V5TcSi2 (P-4m2) by r²SCAN -> unscreened intraband plasma energy 1.86 eV, lowest plasmon energy 20.96 eV, fraction of incident sunlight absorbed by an opaque specimen 37 %, luminous transmittance of a 10 nm thick film 13 %, hyperbolic window width 0.00 eV, mean imaginary dielectric constant ε₂ due to interband transitions at wavelengths of 800 to 2500 nm 58